Calculated properties

C54-titanium disilicide; PET-OMAD-S (machine-learned potential); cell volume V (24 atoms): 330.9 Å³
ordered Hf0.5Zr0.5SiO4 in Immm; PBEsol+U; cell volume V (24 atoms): 244.7 Å³
Hf3Ti4Sn2 in C2/m; DFT (r2SCAN); cell volume V (Z = 2): 356.2 Å³
ordered Hg0.6Zn0.4S in Cm; Stillinger-Weber (force field); cell volume V (20 atoms): 457.2 Å³; volume per atom: 22.86 Å³
GaIn5P3Sb3 in Pmm2; PET-MAD-S 1.6 (machine-learned potential); cell volume V (Z = 1): 348.6 Å³
B2PAs in Pmc2_1; rSCAN; cell volume V: 100.7 Å³; number of formula units Z: 2; volume per atom: 12.59 Å³
ordered In0.5Ga0.25Al0.25As in Pm; DFT (PBE); cell volume V (8 atoms): 211.7 Å³; volume per atom: 26.46 Å³
AuPd2AgSn2 in P3m1; DFT (PBEsol); cell volume V: 105.5 Å³; number of formula units Z: 1
BiSb3Se3Te3 in Cm; r2SCAN+D3(BJ); cell volume V (Z = 2): 608.0 Å³; volume per atom: 30.40 Å³
lead hafnium oxide in P2_1/m; mBEEF; cell volume V: 150.5 Å³; number of atoms in the cell: 10
CuAg3Cd2Si2S4Te4 in C2; PET-OMAD-S+D3(BJ) (machine-learned potential); cell volume V (Z = 2): 769.2 Å³
AgBiF4 in I4_1md; DFT (r2SCAN); cell volume V (24 atoms): 438.2 Å³; volume per atom: 18.26 Å³